We ran DFT-r2SCAN on GaPtNb2 (P4/mmm) and found that its unscreened plasma energy of the conduction electrons is 5.85 eV, its unscreened plasma energy (minimum over polarisation directions) is 4.84 eV, its ħω of the lowest plasmon is 14.71 eV, its localised surface plasmon Q factor (−ε1/ε2) for 633 nm light is 0.37, its fraction of incident sunlight absorbed by an opaque specimen is 33 % and its daylight transmittance of a 10 nm film is 20 %.

When Rh9Ti3Y3Si2 (P-62m) is calculated with DFT-r2SCAN, the unscreened plasma energy of the conduction electrons is 2.89 eV, the unscreened plasma energy (minimum over polarisation directions) is 1.34 eV, the ħω of the lowest plasmon is 12.14 eV, the fraction of incident sunlight absorbed by an opaque specimen is 43 %, the daylight transmittance of a 10 nm film is 22 % and the hyperbolic bandwidth is 0.00 eV.

We ran DFT-r2SCAN on Ni2PaCaP2 (P-3m1) and found that its unscreened plasma energy of the conduction electrons is 1.94 eV, its unscreened plasma energy (minimum over polarisation directions) is 1.07 eV, its ħω of the lowest plasmon is 17.06 eV, its fraction of incident sunlight absorbed by an opaque specimen is 54 %, its daylight transmittance of a 10 nm film is 26 % and its hyperbolic bandwidth is 0.00 eV.

We ran DFT-r2SCAN on Ga3CaSr (Cmcm) and found that its unscreened plasma energy of the conduction electrons is 3.16 eV, its unscreened plasma energy (minimum over polarisation directions) is 2.15 eV, its ħω of the lowest plasmon is 11.82 eV, its localised surface plasmon Q factor (−ε1/ε2) for 633 nm light is 0.07, its fraction of incident sunlight absorbed by an opaque specimen is 51 % and its daylight transmittance of a 10 nm film is 33 %.